1. Zr3Al in Pm-3m: r2SCAN rms displacement along one axis at 298 K (Zr) 0.075 Å, rms displacement along one axis at 298 K (Al) 0.080 Å
2. ZnIn2SnO6 in R3: r2SCAN rms displacement along one axis at 298 K (Zn) 0.084 Å, rms displacement along one axis at 298 K (In) 0.067 Å, rms displacement along one axis at 298 K (Sn) 0.062 Å, rms displacement along one axis at 298 K (O) 0.077 Å
3. AgPtRhO4 in Imma, orthorhombic: r2SCAN rms displacement along one axis at 298 K (Ag) 0.105 Å, rms displacement along one axis at 298 K (Pt) 0.062 Å, rms displacement along one axis at 298 K (Rh) 0.063 Å, rms displacement along one axis at 298 K (O) 0.077 Å
4. zircon-type GdVO4: r2SCAN rms displacement along one axis at 298 K (Gd) 0.070 Å, rms displacement along one axis at 298 K (V) 0.068 Å, rms displacement along one axis at 298 K (O) 0.098 Å
5. Ta in P-421m: r2SCAN rms displacement along one axis at 298 K (Ta) 0.066 Å
6. LiSbO3 in Pnna, orthorhombic: r2SCAN rms displacement along one axis at 298 K (Li) 0.127 Å, rms displacement along one axis at 298 K (Sb) 0.058 Å, rms displacement along one axis at 298 K (O) 0.078 Å
7. CuScF5 in C2/c, monoclinic: r2SCAN rms displacement along one axis at 298 K (Cu) 0.089 Å, rms displacement along one axis at 298 K (Sc) 0.076 Å, rms displacement along one axis at 298 K (F) 0.122 Å
8. BaRh2P2 in I4/mmm, tetragonal: r2SCAN rms displacement along one axis at 298 K (Ba) 0.103 Å, rms displacement along one axis at 298 K (Rh) 0.074 Å, rms displacement along one axis at 298 K (P) 0.081 Å